Simulation summary

Compound; Symmetry; Method; Theoretical energy difference ΔE (absorption onset minus band gap) [eV]; Lowest photon energy with direct absorption coefficient α_dir ≥ 10 μm⁻¹ [eV]; Absorption coefficient at 589 nm from direct transitions [per μm]; Theoretical maximum power conversion efficiency of a 0.5 μm thick solar cell from direct absorption [%]
RbKMg2As2; P4mm; r2SCAN+rVV10 shifted to the HSE06 gap; 0.12; 3.03; 1.7; 20.2
Np1 O6 Sr2 U1; P2₁/c; r2SCAN+U shifted to the HSE06 gap; 0.22; 2.85; 0.00; 13.4